Cr2Se2IBr (space group P3m1), (0001) surface
functional: r2SCAN+rVV10
surface formation energy: 0.13 J m⁻²

Ta on top of BeTe(001)
functional: r²SCAN
interface energy: 1.14 J m⁻²